r2SCAN run on PtPd3Ni2Si3 (Amm2) finished: cell volume (Z = 2) = 237.3 Å³
r2SCAN run on Ti2FeN (P63/mmc) (remark: doubtful) finished: unit cell volume = 96.51 Å³, number of atoms in the cell = 8
PBEsol run on Pb4STeSe2 (P4/mmm) finished: volume of the conventional unit cell = 232.8 Å³, number of atoms in the cell = 8, volume per atom = 29.10 Å³
AM05 run on Ni1 Os1 Pt1 Rh1 (Pmmm) finished: volume of the unit cell = 52.71 Å³, number of atoms in the cell = 4
r2SCAN run on RbNaTa2O6 (Fm-3m) finished: volume of the conventional unit cell = 508.4 Å³, number of formula units Z = 4, volume per atom = 12.71 Å³
LDA run on Al5 As3 P2 (Cm) finished: volume of the conventional unit cell = 431.2 Å³, number of formula units Z = 2, volume per atom = 21.56 Å³
PET-OMat-S (machine-learned potential) run on ordered Mg0.5Zn0.5Te (P3m1) finished: unit cell volume (4 atoms) = 128.3 Å³, volume per atom = 32.07 Å³
r2SCAN run on Cd2 La1 (P6/mmm) finished: cell volume V = 80.25 Å³, number of formula units Z = 1